{"formula": "Fe1 Ni1 Te3", "sg": "P-6c2", "xc": "r²SCAN+SOC", "orbital moments (spins along a, Ni) [μB]": -0.007, "orbital moments (spins along a, Fe) [μB]": 0.103, "orbital moments (spins along a, Te) [μB]": -0.005, "orbital moments (spins along c, Ni) [μB]": 0.001, "orbital moments (spins along c, Fe) [μB]": 0.119, "orbital moments (spins along c, Te) [μB]": -0.001}
{"formula": "Co1 Ga1 Rh1 Y2", "sg": "Imm2", "xc": "r²SCAN+SOC", "orbital moments (spins along c, Co) [μB]": 0.078, "orbital moments (spins along c, Rh) [μB]": 0.010, "orbital moments (spins along b, Y) [μB]": -0.001, "orbital moments (spins along b, Co) [μB]": 0.076, "orbital moments (spins along b, Rh) [μB]": 0.013}
{"formula": "Co2 La3 Ni7", "sg": "R-3m", "xc": "r²SCAN+SOC", "orbital moments (spins along c, Co) [μB]": 0.126, "orbital moments (spins along a, Co) [μB]": 0.075}
{"formula": "Al1 C2 Cu1 Mn4", "sg": "P-6m2", "xc": "r²SCAN+SOC", "orbital moments (spins along c, Cu) [μB]": 0.013, "orbital moments (spins along a, Cu) [μB]": 0.013}
{"formula": "TaMo2Fe9", "sg": "R-3m", "xc": "r²SCAN+SOC", "orbital moments (spins along c, Mo) [μB]": 0.004}
{"formula": "CrGeVO6", "sg": "P42nm", "xc": "r²SCAN+SOC", "orbital moments (spins along c, Cr) [μB]": -0.026, "orbital moments (spins along c, V) [μB]": 0.000, "orbital moments (spins along a, Cr) [μB]": -0.026, "orbital moments (spins along a, V) [μB]": -0.002}
{"formula": "Ag2Cr2AsS6", "sg": "C2/m", "xc": "r²SCAN+SOC", "orbital moments (spins along b, Cr) [μB]": -0.022}
{"formula": "Co3 Mg2 Si1", "sg": "R-3m", "xc": "r²SCAN+SOC", "orbital moments (spins along c, Co) [μB]": 0.080, "orbital moments (spins along a, Co) [μB]": 0.057}
{"formula": "K2 Mn1 S4 Ti1", "sg": "Fddd", "xc": "r²SCAN+SOC", "orbital moments (spins along a, Mn) [μB]": 0.000, "orbital moments (spins along a, Ti) [μB]": -0.005, "orbital moments (spins along b, Mn) [μB]": 0.002, "orbital moments (spins along b, Ti) [μB]": 0.000}
{"formula": "Al4 Co4 La3", "sg": "I-43m", "xc": "r²SCAN+SOC", "orbital moments (spins along [101], Co) [μB]": 0.065, "orbital moments (spins along [1 0 −1], Co) [μB]": 0.064}
{"formula": "TiVRuSn", "sg": "F-43m", "xc": "r²SCAN+SOC", "orbital moments (spins along a, Ti) [μB]": 0.007, "orbital moments (spins along a, V) [μB]": -0.007, "orbital moments (spins along a, Ru) [μB]": -0.002}
{"formula": "ScZrV2Sb2", "sg": "I4mm", "xc": "r²SCAN+SOC", "orbital moments (spins along c, V) [μB]": -0.019, "orbital moments (spins along a, V) [μB]": -0.016}
{"formula": "Cu1 Fe1 Ni1", "sg": "Imm2", "xc": "r²SCAN+SOC", "orbital moments (spins along b, Ni) [μB]": 0.040, "orbital moments (spins along b, Cu) [μB]": 0.005, "orbital moments (spins along c, Ni) [μB]": 0.039, "orbital moments (spins along c, Cu) [μB]": 0.005}
{"formula": "MnFeNiAl", "sg": "F-43m", "xc": "r²SCAN+SOC", "orbital moments (spins along a, Mn) [μB]": 0.010, "orbital moments (spins along a, Fe) [μB]": 0.007, "orbital moments (spins along a, Ni) [μB]": 0.023}
{"formula": "Fe1 Ni1 P4", "sg": "P2/m", "xc": "r²SCAN+SOC", "orbital moments (spins along b, Fe) [μB]": 0.006}
{"formula": "NiPd4Pt", "sg": "C2/m", "xc": "r²SCAN+SOC", "orbital moments (spins along [203], Pt) [μB]": 0.093, "orbital moments (spins along b, Pt) [μB]": 0.134}
{"formula": "CrCoNi14", "sg": "Amm2", "xc": "r²SCAN+SOC", "orbital moments (spins along a, Co) [μB]": 0.061, "orbital moments (spins along b, Co) [μB]": 0.074}
{"formula": "VCrMn3", "sg": "Cmcm", "xc": "r²SCAN+SOC", "orbital moments (spins along b, V) [μB]": -0.021, "orbital moments (spins along a, V) [μB]": -0.021}
{"formula": "Co3 Ir4 Ni2", "sg": "C2/m", "xc": "r²SCAN+SOC", "orbital moments (spins along [0.15 0 1], Ni) [μB]": 0.054}
{"formula": "Co2 Fe1 Ga4", "sg": "I4/mmm", "xc": "r²SCAN+SOC", "orbital moments (spins along c, Co) [μB]": 0.051, "orbital moments (spins along a, Co) [μB]": 0.047}
{"formula": "Co1 Ir1 Ni2", "sg": "Pmm2", "xc": "r²SCAN+SOC", "orbital moments (spins along b, Co) [μB]": 0.079, "orbital moments (spins along c, Co) [μB]": 0.088}
{"formula": "Cr2Pt8P", "sg": "P4/mmm", "xc": "r²SCAN+SOC", "orbital moments (spins along c, Cr) [μB]": 0.142, "orbital moments (spins along c, P) [μB]": 0.000, "orbital moments (spins along a, Cr) [μB]": 0.147, "orbital moments (spins along a, P) [μB]": 0.003}
{"formula": "Cr2MnFe", "sg": "F-43m", "xc": "r²SCAN+SOC", "orbital moments (spins along a, Mn) [μB]": 0.006, "orbital moments (spins along a, Fe) [μB]": 0.026}
{"formula": "Co1 Ru3 Zr4", "sg": "P4/mmm", "xc": "r²SCAN+SOC", "orbital moments (spins along c, Co) [μB]": 0.053, "orbital moments (spins along a, Co) [μB]": 0.053}
{"formula": "Fe1 Y2 Zn1", "sg": "P4/mmm", "xc": "r²SCAN+SOC", "orbital moments (spins along c, Fe) [μB]": 0.044, "orbital moments (spins along a, Y) [μB]": -0.003, "orbital moments (spins along a, Fe) [μB]": 0.058}
{"formula": "Ca1 Cr1 Mg14 O16", "sg": "Pmmm", "xc": "r²SCAN+SOC", "orbital moments (spins along c, Cr) [μB]": -0.027}
{"formula": "Co1 S6 Zr3", "sg": "R-3", "xc": "r²SCAN+SOC", "orbital moments (spins along c, Co) [μB]": 0.081, "orbital moments (spins along a, Co) [μB]": 0.067}
{"formula": "Fe2 Ir9 Rh1", "sg": "P4/mmm", "xc": "r²SCAN+SOC", "orbital moments (spins along c, Rh) [μB]": 0.009}
{"formula": "HgCr4Se8", "sg": "F-43m", "xc": "r²SCAN+SOC", "orbital moments (spins along a, Hg) [μB]": 0.008, "orbital moments (spins along a, Cr) [μB]": -0.013}
{"formula": "Ir1 Mn2 Ni1", "sg": "I-4m2", "xc": "r²SCAN+SOC", "orbital moments (spins along c, Ir) [μB]": -0.044}
{"formula": "C2 Cr2 La1", "sg": "I4/mmm", "xc": "r²SCAN+SOC", "orbital moments (spins along c, Cr) [μB]": -0.012, "orbital moments (spins along a, Cr) [μB]": -0.012}
{"formula": "Cr1 Te4 V1", "sg": "C2/m", "xc": "r²SCAN+SOC", "orbital moments (spins along b, V) [μB]": -0.033}